Computed values

Calculations on In6IrO12 [R-3] with r²SCAN yield a total spin moment per formula unit of 0.00 μB.

With r2SCAN+rVV10, we obtain for cubic silver oxide [Pn-3m] a magnetic moment per formula unit of 0.00 μB.

Calculations on Zr2Co [I4/mmm] with WC (remark: another spin order may be lower) yield a total spin moment per formula unit of 0.68 μB.

Calculations on HfTi4N4 [C2/m] with r²SCAN yield a total magnetic moment per formula unit of 0.00 μB.

Calculations on AuCrS2 [P2/c] with PBEsol (remark: not the ground state) yield a magnetic moment of 2.99 μB/formula unit.

With PBEsol, we obtain for LaEuP2O8 [I-4m2] (remark: another spin order may be lower) a total spin moment per formula unit of 6.0 μB.

With r²SCAN, we obtain for Zr5Fe4Rh [P4/mmm] a net moment of 1.92 μB/formula unit.

With r2SCANh, we obtain for Cs4BiO3I [R3m] a net magnetic moment of 0.00 μB per formula unit.

With PBE+U, we obtain for CaMn3Si4O12 [Im-3] a magnetic moment of 5.0 μB/formula unit.

Calculations on LuFe2B2 [I4/mmm] with PBE yield a net moment per formula unit of 2.81 μB.

With r²SCAN, we obtain for IrCuGa3 [P3m1] a net magnetic moment of 0.00 μB/formula unit.

Calculations on ruthenium dioxide [P42/mnm] with optB88-vdW yield a magnetic moment per formula unit of 0.00 μB.

Calculations on GdPtSn [F-43m] with r²SCAN yield a total magnetic moment per formula unit of 7.72 μB.

Calculations on NaAg4CrO4 [Pmmn] with PBE+U (remark: another spin order may be lower) yield a magnetic moment of 2.89 μB/formula unit.

With r²SCAN, we obtain for Cu2MgO4 [C2/m] a total magnetic moment of 0.00 μB/formula unit.

With HISS, we obtain for Hf2ZrVN4 [P4mm] (remark: not the ground state) a total magnetic moment per formula unit of 2.49 μB.